Simulation summary

We ran r2SCAN+rVV10 on rubidium actinium bismuth sulfide (Rb4Ac3BiS8) in R-3m, #166 and found that its cell volume (hexagonal axes, 48 atoms) is 1509 Å³.

We ran vdW-DF3-opt1 on AlCl2InO2 in Pmm2, #25 and found that its unit cell volume is 102.3 Å³, its number of atoms in the cell is 6 and its volume per atom is 17.05 Å³.

We ran DFT-HSE06 on intermetallic SrLa3Mg4 in P4/mmm, #123 and found that its conventional cell volume is 262.3 Å³ and its number of formula units Z is 1.

We ran DFT-r2SCAN on titanium boride (TiB) in Pnma, #62 and found that its cell volume is 84.72 Å³ and its number of atoms in the cell is 8.

When strontium calcium cadmium sulfide (SrCaCdS3) in C2/c, #15 is calculated with DFT-PBEsol, the volume of the conventional unit cell is 548.9 Å³ and the number of atoms in the cell is 24.

When TaSbSe5 in I4mm is calculated with DFT (LDA), the unit cell volume (14 atoms) is 610.1 Å³.

We ran PET-MAD-S 1.6 (machine-learned potential) on intermetallic V5Tl in Cmmm, #65 and found that its unit-cell volume (Z = 2) is 177.8 Å³.

We ran PET-OMat-S (machine-learned potential) on gallium aluminum nitride (GaAlN2) in Cm, #8 and found that its conventional cell volume is 268.3 Å³ and its number of atoms in the cell is 24.

When AlHgSbTe in Pmn2_1, #31 is calculated with DFT-r2SCAN, the volume of the conventional unit cell (8 atoms) is 255.8 Å³.

When lanthanum iridium oxide (La4IrO7) in C2/m, #12 is calculated with DFT-r2SCAN, the cell volume V (24 atoms) is 372.7 Å³.

When CoFO in P4_12_12, #92 is calculated with PET-OMat-S (machine-learned potential) (remark: not the ground state), the conventional cell volume is 122.7 Å³ and the number of atoms in the cell is 12.

When Pt in Fm-3m is calculated with revPBE, the cell volume V (4 atoms) is 63.27 Å³.

We ran DFT-r2SCAN on YTc2Ge2 in I4/mmm and found that its cell volume is 181.4 Å³, its number of formula units Z is 2 and its volume per atom is 18.14 Å³.

When FeCo2Al8 in Immm is calculated with DFT-r2SCAN, the unit cell volume (Z = 2) is 299.0 Å³.

When Sr2GeO4 in Ama2 is calculated with DFT-r2SCAN, the conventional cell volume (28 atoms) is 436.7 Å³.

We ran DFT-PBEsol on β-TaNO in P21/c and found that its cell volume V (12 atoms) is 127.2 Å³.